DFT results

At the vdW-DF3-opt1 level, AgBSeS in Cc, no. 9 shows a theoretical band gap of 1.29 eV.
At the G0W0 with spin-orbit coupling level, MgCdAs4 in F222 shows a theoretical band gap of 1.62 eV.
According to BEEF-vdW, Sn2WMoSe8 in P3m1 (+4.5% shear strain between [0001] and [1-100]) has a theoretical band gap of 0.00 eV.
At the DFT-HSE06 level, Bi<sub>2</sub>NiPdO<sub>6</sub> in P2<sub>1</sub>/c, no. 14 shows a theoretical band gap of 1.81 eV.
According to vdW-DF2, lithium trihydrogen selenite in Pc, no. 7 has a theoretical band gap of 3.90 eV. When it is measured, the optical gap is 4.9 eV (single crystal, 293 K, optical absorption edge).
According to HSE03, A15 V<sub>3</sub>Co (+3% strain along [110], no Poisson relaxation) has a theoretical band gap of 0.00 eV.
According to DFT-HSE06, Tl<sub>2</sub>AgCuS<sub>2</sub> in Ibam, no. 72 has a theoretical band gap of 0.94 eV.
At the DFT-HSE06 level, Hf<sub>2</sub>ZrNi<sub>4</sub>Bi<sub>2</sub>Sb<sub>2</sub> in I-42m, no. 121 shows a theoretical band gap of 0.60 eV.